Simulation summary

r2SCAN+U+rVV10 run on NiK₆Br₈ (space group #225) finished: total spin moment = 2.00 μB/formula unit